hexagonal Al3 Ru1 Zr2 [P6_3/mmc] was studied in r²SCAN, where its average Bader volume per Zr atom equals 16.1 Å^3, its average Bader volume per Ru atom equals 31.4 Å^3 and its average Bader volume per Al atom equals 13.0 Å^3.
Within r²SCAN, orthorhombic CoSe2 is found to have an average Bader volume per Co atom of 10.9 Å^3 and an average Bader volume per Se atom of 20.6 Å^3.
Within r2SCAN+rVV10, GaTiSe3 [P21/m] is found to have an average Bader volume per Ga atom of 14.3 Å^3, an average Bader volume per Ti atom of 10.6 Å^3 and an average Bader volume per Se atom of 30.9 Å^3.
Within r²SCAN, BaZnIn [P-6m2] is found to have an average Bader volume per Ba atom of 29.5 Å^3, an average Bader volume per Zn atom of 27.7 Å^3 and an average Bader volume per In atom of 36.6 Å^3.
monoclinic Cu2 F8 Mg1 [P2_1/c] was studied in r²SCAN, where its average Bader volume per Cu atom equals 8.6 Å^3, its average Bader volume per Mg atom equals 4.6 Å^3 and its average Bader volume per F atom equals 13.6 Å^3.
Within r2SCAN+rVV10, monoclinic Ag1 Sn1 Te3 Y1 [P2_1/m] is found to have an average Bader volume per Ag atom of 20.5 Å^3, an average Bader volume per Y atom of 16.3 Å^3, an average Bader volume per Sn atom of 25.6 Å^3 and an average Bader volume per Te atom of 39.2 Å^3.
Within r²SCAN, rhombohedral Ca1 Cl1 Eu1 N1 [R3m] is found to have an average Bader volume per Ca atom of 13.0 Å^3, an average Bader volume per Eu atom of 19.9 Å^3, an average Bader volume per N atom of 19.2 Å^3 and an average Bader volume per Cl atom of 28.0 Å^3.
HgHF3 [P21/c] was studied in r²SCAN, where its average Bader volume per Hg atom equals 17.6 Å^3, its average Bader volume per H atom equals 0.8 Å^3 and its average Bader volume per F atom equals 14.3 Å^3.
Within r²SCAN, trigonal ordered W0.25Mo0.75Fe2 [P3m1] is found to have an average Bader volume per W atom of 16.8 Å^3, an average Bader volume per Mo atom of 15.5 Å^3 and an average Bader volume per Fe atom of 11.6 Å^3.
orthorhombic Hf1 O5 Y2 [Cmcm] was studied in r²SCAN, where its average Bader volume per Y atom equals 13.2 Å^3, its average Bader volume per Hf atom equals 10.6 Å^3 and its average Bader volume per O atom equals 17.3 Å^3.
triclinic C17H14FIO2S [P-1] was studied in r2SCAN+rVV10, where its average Bader volume per C atom equals 10.0 Å^3, its average Bader volume per H atom equals 6.6 Å^3, its average Bader volume per O atom equals 15.1 Å^3, its average Bader volume per S atom equals 15.3 Å^3, its average Bader volume per I atom equals 44.2 Å^3 and its average Bader volume per F atom equals 16.1 Å^3.
Within r²SCAN, tetragonal Cr1 In2 Pt9 [P4/mmm] is found to have an average Bader volume per Cr atom of 9.4 Å^3, an average Bader volume per Pt atom of 17.1 Å^3 and an average Bader volume per In atom of 12.7 Å^3.